According to r2SCAN, Mg2GeSiN4 (space group Pc) has a net magnetic moment of 0.00 μB per formula unit. At the r2SCAN level, SnNbO<sub>4</sub> (space group #8) shows a net magnetic moment of 0.00 μB per formula unit. According to r2SCAN, Ni<sub>4</sub>Mo<sub>11</sub>N<sub>16</sub> (space group #156) (remark: the magnetic order is undecided) has a net magnetic moment of 2.43 μB per formula unit. At the r2SCAN+rVV10 level, barium hydride iodide (space group #187) shows a net magnetic moment of 0.00 μB per formula unit. At the r2SCAN+rVV10 level, Rb<sub>2</sub>Pu<sub>2</sub>TiS<sub>6</sub> (space group #12) shows a net magnetic moment of 10.00 μB per formula unit. According to r2SCAN, Rb<sub>3</sub>Al<sub>2</sub>(NO<sub>2</sub>)F<sub>10</sub> (space group #25) has a net magnetic moment of 0.00 μB per formula unit. According to r2SCANh, CrNb12O9 (space group I4mm) has a net magnetic moment of 0.00 μB per formula unit. According to r2SCAN+rVV10, AgCSO3F3 (space group R-3) has a net magnetic moment of 0.00 μB per formula unit. At the PBEsol level, Sr3Mn2NiO9 (space group P-3m1) (remark: another spin order may be lower) shows a net magnetic moment of 6.00 μB per formula unit. At the PBEsol level, C14 Laves phase Fe<sub>2</sub>Nb (remark: doubtful) shows a net magnetic moment of 0.42 μB per formula unit. At the optB86b-vdW level, Y<sub>4</sub>PdBr<sub>5</sub> (space group #12) shows a net magnetic moment of 0.00 μB per formula unit. According to r2SCAN+rVV10, LiCuF6 (space group R-3) has a net magnetic moment of 0.00 μB per formula unit.